| crystal | space group | theory | cell volume [Å³] | number of formula units Z |
|---|---|---|---|---|
| monoclinic Ti2SiGe | C2/m | revTPSS | 118.8 | 2 |